Calculated properties

formula & space group & theory & remark & result \\
\hline
MgZr₂Al & P4/mmm, No. 123 & PET-OMAD-S (machine-learned potential) & - & shear modulus (Hill average) 35.36 GPa; Young's modulus (Hill average) 92.62 GPa; elastic constant C11 127.5 GPa; elastic constant C12 64.86 GPa; elastic constant C13 60.98 GPa; elastic constant C33 106.0 GPa \\
Zn₇P & Fm3̄m, No. 225 & PET-MAD-S 1.6 (machine-learned potential) & - & shear modulus (Hill average) 14.84 GPa; Young's modulus (Hill average) 41.92 GPa; elastic constant C11 146.4 GPa; elastic constant C12 46.33 GPa; elastic constant C44 4.45 GPa; Poisson's ratio (Hill average) 0.412 \\
Cu2NiPbO4 & P2/m & PET-OMat-S (machine-learned potential) & not the ground state & shear modulus (Hill average) 44.25 GPa; Young's modulus (Hill average) 116.3 GPa; Poisson's ratio (Hill average) 0.314; longitudinal speed of sound in a polycrystal 4.835 km/s; transverse speed of sound in a polycrystal 2.518 km/s; elastic Debye temperature 351.5 K \\
double perovskite LiBa₂O₆I & - & SevenNet-l3i5 (machine-learned potential) & - & shear modulus (Hill average) 40.89 GPa; Young's modulus (Hill average) 105.2 GPa; elastic constant C11 112.7 GPa; elastic constant C12 66.67 GPa; elastic constant C44 60.05 GPa; Poisson's ratio (Hill average) 0.286 \\
Hg₃SSe₂ & Cmc2₁, No. 36 & PET-OMat-S+D3(BJ) (machine-learned potential) & - & shear modulus (Hill average) 13.06 GPa; Young's modulus (Hill average) 36.00 GPa; Poisson's ratio (Hill average) 0.379; longitudinal speed of sound in a polycrystal 2.940 km/s; transverse speed of sound in a polycrystal 1.299 km/s; elastic Debye temperature 143.2 K \\
Sc₂MoAl₂Ga & C2/m, No. 12 & PET-OMAD-S (machine-learned potential) & - & shear modulus (Hill average) 53.00 GPa; Young's modulus (Hill average) 134.9 GPa; highest zone-centre vibration of the computed cell 420.4 cm⁻¹; energy of mixing from Sc2MoAl3 and Sc2MoGa3 in the R-3m structure -7.531 meV/atom; Poisson's ratio (Hill average) 0.273; longitudinal speed of sound in a polycrystal 5.880 km/s \\
FeRhAg & P4/nmm, No. 129 & MACE-MPA-0 (machine-learned potential) & not the ground state & shear modulus (Hill average) 49.40 GPa; Young's modulus (Hill average) 131.4 GPa; elastic constant C11 218.2 GPa; elastic constant C12 55.82 GPa; elastic constant C13 111.4 GPa; elastic constant C33 163.0 GPa \\
Co₂Ni₇ & P3̄1m, No. 162 & PET-OMat-S (machine-learned potential) & - & shear modulus (Hill average) 97.71 GPa; Young's modulus (Hill average) 250.7 GPa; elastic constant C11 351.7 GPa; elastic constant C12 128.2 GPa; elastic constant C13 98.67 GPa; elastic constant C33 374.8 GPa \\
RbNaTeBr6 & P312 & DFT-PBEsol & - & shear modulus (Hill average) 2.86 GPa; Young's modulus (Hill average) 7.72 GPa; elastic constant C11 15.62 GPa; elastic constant C12 9.96 GPa; elastic constant C13 6.87 GPa \\
Sb₂SSe₂ & C2/m, No. 12 & MACE-MPA-0+D3(BJ) (machine-learned potential) & doubtful: it relaxed to a cell whose proportions differ from the given one's by over 8% & shear modulus (Hill average) 11.20 GPa; Young's modulus (Hill average) 28.61 GPa; highest zone-centre vibration of the computed cell 257.3 cm⁻¹; Poisson's ratio (Hill average) 0.277 \\
Li₃RhO₄ & Cmmm, No. 65 & SevenNet-l3i5 (machine-learned potential) & not the ground state & shear modulus (Hill average) 37.92 GPa; Young's modulus (Hill average) 100.6 GPa; Poisson's ratio (Hill average) 0.326; longitudinal speed of sound in a polycrystal 5.821 km/s; transverse speed of sound in a polycrystal 2.957 km/s; elastic Debye temperature 474.6 K \\
Co₂PtNi₂ & C2/m, No. 12 & PET-OMat-S (machine-learned potential) & - & shear modulus (Hill average) 90.26 GPa; Young's modulus (Hill average) 229.9 GPa; Poisson's ratio (Hill average) 0.274; longitudinal speed of sound in a polycrystal 4.906 km/s; transverse speed of sound in a polycrystal 2.738 km/s; elastic Debye temperature 397.8 K \\
NaSrSb & P6₃/mmc, No. 194 & DFT-PBEsol & - & shear modulus (Hill average) 12.05 GPa; Young's modulus (Hill average) 31.92 GPa; elastic constant C11 47.68 GPa; elastic constant C12 37.06 GPa; elastic constant C13 9.27 GPa; elastic constant C33 66.38 GPa \\
BaMnSn & P4/nmm, No. 129 & DFT-PBEsol & - & shear modulus (Hill average) 20.82 GPa; Young's modulus (Hill average) 51.88 GPa; highest zone-centre vibration of the computed cell 179.1 cm⁻¹; largest spin moment on one atom 3.835 μB; Poisson's ratio (Hill average) 0.246; longitudinal speed of sound in a polycrystal 3.223 km/s \\
AcScSeO6 & P312 & SevenNet-0+D3(BJ) (machine-learned potential) & - & shear modulus (Hill average) 44.40 GPa; Young's modulus (Hill average) 116.7 GPa; elastic constant C11 195.7 GPa; elastic constant C12 97.90 GPa; elastic constant C13 63.52 GPa; elastic constant C33 133.8 GPa \\
Cd₃HgS₃Te & P3m1, No. 156 & Stillinger-Weber (force field) & - & shear modulus (Hill average) 29.01 GPa; Young's modulus (Hill average) 74.48 GPa; elastic constant C11 96.83 GPa; elastic constant C12 38.95 GPa; elastic constant C13 35.43 GPa; elastic constant C33 103.7 GPa \\